C6H21GaN3P (space group Cc) / rVV10 / lowest zone-centre optic mode frequency (negative when imaginary) 24.74 cm^-1
NaLi2BiBr6 (space group R-3), +1.5% biaxial strain in the (0001) plane / r²SCAN / static εr 12.6